## ZnSr2GeSi2 (P63/mmc)
r2SCAN meta-GGA results
main component V_zz of the EFG tensor at Zn: 10.8 ×10²¹ V/m²
zinc electric field gradient (EFG) asymmetry parameter: 0.00
Zn NQCC (absolute value): 32.0 MHz
highest-frequency Zn NQR line: 9.60 MHz
main component V_zz of the EFG tensor at Si: -3.48 ×10²¹ V/m²
silicon electric field gradient (EFG) asymmetry parameter: 0.00

## Pb4CdSe5 (I4/mmm), biaxially strained by +1% in the (110) plane
HSE06 hybrid DFT results
volume per atom: 28.9 Å3/atom

## SnTlRbS2 (C2/m)
r²SCAN+rVV10 results
volume per atom: 31.4 Å3/atom

## KYbSe2 (P63/mmc)
DFT (PBEsol) results
CBM effective mass: 0.48 m0

## Hf3Ba4O10 (I4/mmm), absolute temperature 600 K
r2SCAN meta-GGA results
third- to second-order force ratio F_3/F_2 in percent at classical thermal displacements: 21
percentage contribution of four-phonon processes to the scattering of heat-carrying phonons: 21
wave-like tunneling share of κ_L in percent: 26

## NiFeScGe2 (I-4m2)
r²SCAN + spin-orbit coupling results
Ni orbital moment for magnetization along the c axis: -0.001 μ_B
m_orb(Ni) for M ∥ [110]: -0.004 μ_B

## Li2O (lithium oxide) (Fm-3m)
HSE06 hybrid DFT results
computed minimum vertical gap between the valence and conduction bands: 7.22 eV

## Y2C electride (R-3m)
HSE06+D3 results
heat of formation: -0.41 eV atom⁻¹

## UTl2S4 (Pbam)
r²SCAN+rVV10 results
ΔE_hull: 41 meV per atom
cohesive energy (E_coh): 4.25 eV atom⁻¹
volumetric mass density: 6.71 g/cc
spin-orbit-corrected formation energy per atom: -0.939 eV atom⁻¹

## LaTaO4 (lanthanum tantalate) (I41/a)
r²SCAN+D3(BJ)-ATM results
computed E_g (direct): 5.344 eV

## V6AgO15 (Cm)
r²SCAN+U results
remark: metallic, and in good metals electrons carry most of the heat
Pugh's ductility index (B/G): 2.10
v_l: 5.96 km/s
shear wave velocity: 3.22 km/s
average elastic wave velocity v_m: 3.59 km/s
T_Debye: 469 K
minimal lattice thermal conductivity (k_min): 1.3 W/(m·K)

## BiYSe3 (P21/m), Bi(Se), on the 2e position, fractional coordinates 0.75, 0.25, -0.02
r²SCAN+rVV10 with HSE06 band edges results
remark: further charges may be stable
FWHM at 300 K of the luminescence from electron capture by a centre of charge 0: 0.29 eV

## H4SnNCl3 (R3)
HSE06+D3 results
computed band-gap energy: 3.27 eV

## C7H16N2O4 (P21)
HSE06 hybrid DFT results
computed minimum vertical gap between the valence and conduction bands: 6.33 eV
computed band gap including spin-orbit coupling: 6.28 eV

## PtPdAgF6 (P42nm)
r2SCAN meta-GGA results
volume per atom: 14.9 Å3/atom

## rock salt tantalum carbide
DFT (PBEsol) results
remark: without LO-TO splitting
ω_max(Γ): 561 1/cm

## BiSbSSe2 (P3m1)
r²SCAN+D3(BJ) results
lowest ω_opt(Γ) (< 0 if imaginary): 43.48 1/cm

## AcOCl (actinium oxychloride) (P4/nmm)
r2SCAN meta-GGA results
mean Ac Bader volume: 22.4 Å³
mean O Bader volume: 13.9 Å³
mean Cl Bader volume: 28.5 Å³

## TaTiV5Pd (Immm)
PET-OMat-S (machine-learned potential) results
heat of formation: -0.02 eV atom⁻¹

## silicon boron yttrium oxynitride glass (Si0.65B0.29Y0.06O0.951N0.583)
r²SCAN with HSE06's shift results
remark: a learned potential made the glass
computed Tauc bandgap E_g: 5.244 eV
n at 633 nm: 1.721

## MgV8O20 (Pm)
r²SCAN+U+rVV10 results
root-mean-square displacement of oxygen atoms along a at 298 K: 0.111 Å
rms displacement u_rms of O along [010] at T = 298 K: 0.104 Å
rms displacement of O along c at 298 K: 0.121 Å

## 4H-silicon carbide (P63mc)
non-SCC DFTB (tight binding) results
lowest ω_opt(Γ) (< 0 if imaginary): 202.7 1/cm

## Mg7Au2 (P-3m1)
r2SCAN meta-GGA results
occupation n_5d per Au atom: 9.8
Au 5d-band center vs. E_F (occupied states): -5.18 eV

## ZnCu2SiTe2Se2(1 1 1) slab (Fmm2), top layer a half layer of Zn, then Se and, on the other side, top layer a half layer of Zn, then Te
r2SCAN meta-GGA results
avg. surface energy γ_s: 0.36 J/m^2
azimuthally averaged mean surface stress (tensile > 0): 0.2 N/m

## Li2Ca2P6O18·8H2O (P-1)
r²SCAN shifted to the HSE06 gap results
principal refractive index at 589 nm (27° from b): 1.53
refractive index at 26° from [001] at a wavelength of 589 nm: 1.53
n(589 nm) at 43° from the a axis: 1.54

## MoNb2ZrS8 (P3m1)
vdW-DF-cx results
DOS near E_F (about ±0.4 eV): 0.460 states/eV per atom
largest atomic spin magnetic moment: 0.001 μ_B

## RhTa (P4/mmm), same cell size and shape as TaPt
DFT-LDA results
lowest ω_opt(Γ) (< 0 if imaginary): 125.1 1/cm

## IrFe2Zr3 (P4/mmm)
r2SCAN meta-GGA results
average partial charge on zirconium by Bader partitioning: 1.39 e
average partial charge on iron by Bader partitioning: -1.21 e
average partial charge on iridium by Bader partitioning: -1.75 e

## Hg3TeSe2 (Cc)
HSE06 hybrid DFT results
computed band gap including spin-orbit coupling: 0.00 eV

## Cs2HAsO4·2H2O (P21/c)
r2SCAN meta-GGA results
upper limit of the phonon spectrum: 3425 1/cm
maximum ω_LO(Γ): 3425 1/cm
centroid of the phonon DOS: 794 1/cm
first-moment Debye temperature: 1524 K
largest phonon DOS gap: 996 1/cm
zero-point vibrational energy: 147.7 meV per atom

## Ca5Bi3F (I4/mcm), Dy on Ca's site, site 4c at 0 0 0, in the growth that favours it most
r²SCAN+rVV10 with HSE06 band edges results
formation energy (charge +1, Fermi level at VBM): -0.11 eV
formation energy (charge 0, Fermi level at VBM): 0.31 eV

## Ni2CuAl (I4/mmm)
r2SCAN meta-GGA results
occupation n_3d per Ni atom: 9.0
Ni 3d-band center vs. E_F (occupied states): -1.91 eV
occupation n_3d per Cu atom: 9.7
Cu 3d-band center vs. E_F (occupied states): -3.22 eV
occupation n_3p per Al atom: 2.6
Al 3p-band center vs. E_F (occupied states): -4.12 eV